When a Si(Al) center in Al4GaSb5 in Imm2 (crystallographic site 4d, (x, y, z) = (0, 0.4, 0.0)) is calculated with r2SCAN+rVV10 with HSE06 band edges (remark: further charges may be stable), the transition level above valence band (+1/-1) is 1.38 eV and the transition level below conduction band (+1/-1) is 0.22 eV.